r2SCAN+U predicts that SrLa3Ti4O12 (P1) has a formation energy from the elements of -3.6 eV/atom.
r2SCAN predicts that Zr4TaB2 (Pm) has a formation energy from the elements of -0.4 eV/atom.
r2SCAN+rVV10 gives Ti2Ni3Bi3 (C2/m) a formation energy from the elements of -0.3 eV/atom.
r2SCAN predicts that Ag3Au5 (Cmmm) has a formation energy from the elements of -0.1 eV/atom.
r2SCAN predicts that Ba4SbCl5 (Immm) has a formation energy from the elements of -2.5 eV/atom.
r2SCAN gives SrSn(PO4)2 (P-3) a formation energy from the elements of -2.6 eV/atom.
r2SCAN+rVV10 gives Mg3Au2Cu (Cmmm) a formation energy from the elements of -0.4 eV/atom.
PBEsol predicts that ZnMg3SeTeS2 (Pmm2) has a formation energy from the elements of -1.0 eV/atom.
PBEsol predicts that Ba2GaTe4 (P2_1/m) has a formation energy from the elements of -1.1 eV/atom.
r2SCAN predicts that Mn3Pd4Sn (Im-3m) has a formation energy from the elements of -0.5 eV/atom.
r2SCAN predicts that Ti2TaVC4 (I-4m2) has a formation energy from the elements of -0.8 eV/atom.
HSE06 gives Rb2GeClI3 (Immm) a formation energy from the elements of -1.2 eV/atom.